Simulation summary

According to DFT (r2SCAN), the (110) face of Mo2MgSi2 in P4/mbm, tetragonal (terminated by a half layer of Mg over Mo) has a WF of 3.75 eV. According to DFT (r2SCAN), the (111) face of AlZrAu2 in Fm-3m, cubic (terminated by a half layer of Au over Zr) has a WF of 4.12 eV. At the DFT (r2SCAN) level, the (310) face of Ru2O5 in C2/c, monoclinic shows a WF of 6.17 eV. At the DFT (r2SCAN) level, the (102) face of Cu3AsTe4 in I-42m, tetragonal shows a WF of 5.13 eV. At the SCAN+rVV10 level, the (110) face of AuNbZr2 in P4/mmm, tetragonal (4.8 Å film) shows a WF of 4.07 eV. According to DFT (r2SCAN), the (110) face of strontium disilicide in P4_332, cubic (terminated by 2 Si over SrSi2) has a WF of 4.20 eV. At the DFT (r2SCAN) level, the (001) surface of SrIrIn2 in Cmcm (ending in In over SrIr) shows a WF of 3.81 eV. According to DFT (r2SCAN), the (010) face of Pd4LaSb in Cmmm, orthorhombic (terminated by a half layer of LaSb over Pd) has a WF of 3.65 eV. At the DFT (r2SCAN) level, the (310) surface of Zr5Ni4Al in P4/m (no spin) shows a WF of 3.85 eV. According to DFT (r2SCAN), the (301) surface of LiSr8 in I4/mmm has a WF of 2.60 eV. According to DFT (PBEsol), the (110) surface of YNiBC in P4/nmm (no spin) has a WF of 3.66 eV. According to DFT (r2SCAN), the (021) surface of BaMgIn11 in C2/m (ending in BaIn4 over In) has a WF of 3.56 eV. According to DFT-LDA, Zn_Ga in a sheet of BiSb2GaSe6 (1 in 4) (remark: doubtful) has a WF of 5.50 eV. According to DFT (r2SCAN), the (110) face of CrNdB4 in Pbam, orthorhombic has a WF of 3.09 eV. At the DFT (r2SCAN) level, the (101) surface of NdPd2Ge in Pnma shows a WF of 3.01 eV. According to r²SCAN+rVV10, the (101) face of In4As3Te in I-42m, tetragonal (terminated by Te over In) has a WF of 4.51 eV.